First-principles data

Within the study of adsorption in HSE06 (starting from r2SCAN's structures), the (0001) surface of ZrMgO3 [R-3, No. 148] is found to have an E_ads(F) from HSE06 of 2.02 eV.